Computed values

KHF2 in No. 194 by HSE06 => unit-cell volume (Z = 2) 139.4 Å³, volume per atom 17.43 Å³
HfZrC2 in No. 123 by PBEsol => unit-cell volume 49.89 Å³, number of formula units Z 1
TiTaN in No. 129 by PBEsol => unit-cell volume 74.52 Å³, number of atoms in the cell 6
NbWO4 in P-6m2 by PBE+D3(BJ) => unit-cell volume 71.38 Å³, number of atoms in the cell 6
Pt2Rh in I4/mmm by HISS => unit-cell volume (6 atoms) 87.17 Å³
GdAgGe in No. 189 by PBEsol => unit-cell volume 183.0 Å³, number of formula units Z 3
BaSrTi2O6 in Fm-3m by PBEsol => unit-cell volume 486.8 Å³, number of atoms in the cell 40
Li3Mo4O5N3 in No. 12 by r2SCANh => unit-cell volume (Z = 4) 583.2 Å³, volume per atom 9.720 Å³